Q: What does r2SCAN+U give for CuF6Mn (R-3)?
A: The volume of the conventional unit cell (hexagonal axes) is 276.0 Å³ and the number of atoms in the cell is 24.

Task: estimate the rev-vdW-DF2 result for ordered In0.5Al0.5Te (I4/mcm).
Answer: volume of the conventional unit cell 485.8 Å³ and number of atoms in the cell 16

Q: What does MACE-MPA-0 (machine-learned potential) give for AgAuNi2W2 (Imma)?
A: The volume of the conventional unit cell (Z = 4) is 360.5 Å³.

Q: What does r2SCAN+rVV10 give for C6H7BrN2O3Pb (P21/c)?
A: The volume of the conventional unit cell is 936.8 Å³ and the number of atoms in the cell is 80.

Q: What does DFT (r2SCAN) give for As2Co3Pd (P4mm)?
A: The volume of the conventional unit cell is 78.96 Å³ and the number of atoms in the cell is 6.

Task: estimate the DFT-PBEsol result for AlNiPb (F-43m).
Answer: volume of the conventional unit cell 218.8 Å³ and number of atoms in the cell 12

Q: What does DFT (r2SCAN) give for Na2O7Pd3 (C2/m)?
A: The volume of the conventional unit cell (Z = 2) is 302.6 Å³.

Q: What does r2SCAN+rVV10 give for TlSrYCl6 (P-31c)?
A: The volume of the conventional unit cell (Z = 2) is 584.1 Å³ and the volume per atom is 32.45 Å³.

Q: What does DFT (r2SCAN) give for Ti12O23(O2) (Cm)?
A: The volume of the conventional unit cell (148 atoms) is 1720 Å³.

Q: What does r2SCAN+rVV10 give for smithsonite (CO3Zn) (R-3c)?
A: The volume of the conventional unit cell (hexagonal axes) is 276.9 Å³ and the number of atoms in the cell is 30.

Task: estimate the r2SCAN+rVV10 result for Cu2Ni3Y (P6/mmm).
Answer: volume of the conventional unit cell 80.96 Å³ and number of formula units Z 1

Q: What does DFT-PBE give for As6SbSn5 (Cm)?
A: The volume of the conventional unit cell (24 atoms) is 630.5 Å³ and the volume per atom is 26.27 Å³.

Task: estimate the DFT (r2SCAN) result for half-Heusler BiNiSc (F-43m).
Answer: volume of the conventional unit cell (Z = 4) 240.2 Å³

Q: What does DFT (r2SCAN) give for YCu2GeSi (I4mm)?
A: The volume of the conventional unit cell (Z = 2) is 161.2 Å³.

Task: estimate the hybrid DFT (HSE06) result for La2MnPt3Si4 (P-4m2).
Answer: volume of the conventional unit cell 184.1 Å³ and number of atoms in the cell 10

Q: What does MACE-MPA-0 (machine-learned potential) give for NbPdSi (Imma)?
A: The volume of the conventional unit cell (12 atoms) is 179.5 Å³.

Q: What does DFT (r2SCAN) give for Cd6TiO8 (Fm-3m)?
A: The volume of the conventional unit cell (Z = 4) is 813.8 Å³.

Q: What does MACE-MPA-0 (machine-learned potential) give for Cl3I2In5 (C2/m)?
A: The volume of the conventional unit cell is 773.6 Å³, the number of formula units Z is 2 and the volume per atom is 38.68 Å³.

Q: What does DFT-PBEsol give for GeO (Cmce)?
A: The volume of the conventional unit cell (16 atoms) is 229.3 Å³.

Q: What does HSE06+D3 give for spinel CuS4V2?
A: The volume of the conventional unit cell (56 atoms) is 932.4 Å³.

Task: estimate the DFT (LDA) result for grossite Al4CaO7.
Answer: volume of the conventional unit cell (48 atoms) 578.4 Å³

Q: What does DFT-PBEsol give for BaPd2PSb (P4mm)?
A: The volume of the conventional unit cell is 112.9 Å³ and the number of atoms in the cell is 5.

Task: estimate the TPSS result for Sc3GeC (Pm-3m).
Answer: volume of the conventional unit cell (5 atoms) 87.19 Å³ and volume per atom 17.44 Å³

Q: What does DFT-PBE give for wurtzite GaSb (P63mc)?
A: The volume of the conventional unit cell (Z = 2) is 120.0 Å³.